Formula; Space group; Functional; Result
Ni3PdGe4; No. 6; PET-OMat-S (machine-learned potential); "conventional cell volume 115.3 Å³; number of formula units Z 1; volume per atom 14.41 Å³"
BiBO3 (bismuth orthoborate); No. 14; HSE06; "volume of the unit cell 267.9 Å³; number of formula units Z 4; volume per atom 13.39 Å³"
CsTlO2; No. 160; PBEsol; "unit cell volume (hexagonal axes) 217.1 Å³; number of atoms in the cell 12; volume per atom 18.09 Å³"
Sr4CdO5; No. 87; r2SCAN; "cell volume V 325.6 Å³; number of formula units Z 2; volume per atom 16.28 Å³"